First-principles data

According to HSE, a NiAs-type ScTe(11-20) slab (10.1-Å-thick slab) has a D(E) averaged from about 0.2 eV below to about 0.2 eV above E<sub>F</sub> of 0.523 states/eV per atom.
According to r2SCAN+rVV10, ordered GeTe<sub>0.75</sub>Se<sub>0.25</sub> (P2/c) has a mean Ge Bader volume of 20.1 Å3, a mean Te Bader volume of 32.8 Å3 and a mean Se Bader volume of 28.1 Å3.
According to r²SCAN, a SrZr<sub>4</sub>(AsO<sub>4</sub>)<sub>6</sub>(01-12) slab (R-3) (top layer As, then O) has an As surface-atom displacement along the outward normal, referenced to the slab center of -1.18 Å.
At the r²SCAN level, NaCeVO<sub>5</sub> (C2/c) shows a zz component of the V electric-field-gradient tensor in its principal axis system of -1.39 ×10²¹ V/m², an asymmetry parameter of the electric field gradient at V of 0.99, a magnitude of C<sub>Q</sub>(V) of 1.75 MHz and a position of the highest-frequency peak in the vanadium NQR spectrum of 0.336 MHz.
At the r2SCAN+rVV10 level, Ba<sub>2</sub>SnSe<sub>2</sub>S<sub>2</sub> (P2<sub>1</sub>/m) shows an electron occupation of the 5p subshell per barium atom of 6.0, a centre of gravity of the occupied Ba 5p states with respect to the top of the valence band of -12.39 eV, an electron occupation of the 5s subshell per tin atom of 1.2, a centre of gravity of the occupied Sn 5s states with respect to the top of the valence band of -8.21 eV, an electron occupation of the 5p subshell per tin atom of 2.2 and an electron occupation of the 4p subshell per selenium atom of 5.0.
According to r²SCAN, Li<sub>4</sub>NCl (R-3m) has a Li RMS displacement per axis at 0 K of 0.089 Å, a N RMS displacement per axis at 0 K of 0.061 Å and a Cl RMS displacement per axis at 0 K of 0.060 Å.
At the r²SCAN level, orthorhombic LaYbO<sub>3</sub> (Pnma) shows an absolute value of the spin moment μ<sub>S</sub> at the Yb site (SOC included) of 0.86 μB and a total spin magnetization with SOC of 0.92 μB per formula unit.
At the r²SCAN level, Nb<sub>6</sub>O (C2/m) shows an elastic shear modulus of 64.7 GPa, a modulus of elasticity in tension of 175 GPa, a ν of 0.35, a crystallographic density D<sub>x</sub> of 8.28 g/cm^3, a bulk modulus B of 198 GPa and an elastic anisotropy (universal index) of 0.55.
At the r2SCAN+rVV10 level, Ba<sub>2</sub>HgO<sub>2</sub>At<sub>2</sub> (C2/m) shows an electron occupation of the 6p subshell per astatine atom of 5.7 and a centre of gravity of the occupied At 6p states with respect to the top of the valence band of -1.24 eV.
According to r²SCAN, Eu<sub>2</sub>O<sub>2</sub>S (P-3m1) has an unscreened Drude ħω_p of 0.99 eV, a minimum unscreened plasma energy over polarizations of 0.81 eV, a position of the lowest plasmon resonance of 13.12 eV, a solar absorptance α<sub>s</sub> (opaque) of 83 %, a visible light transmittance of a 10 nm film of 87 % and a width of the photon-energy range with hyperbolic dispersion of 0.00 eV.
At the r²SCAN level, TiMn2Ir3 (Cmmm) shows a local magnetic moment on Ti of 0.05 μB.
According to rev-vdW-DF2, Cu<sub>2</sub>MoI<sub>6</sub> (R-3) has a V/N of 32 Å3/atom.